Simulation summary

* Nb₂Ni(100) [#140], 12.3 Å film: DFT (LDA) (remark: doubtful: it includes the strain energy of another functional's geometry) surface energy γ 2.81 J/m²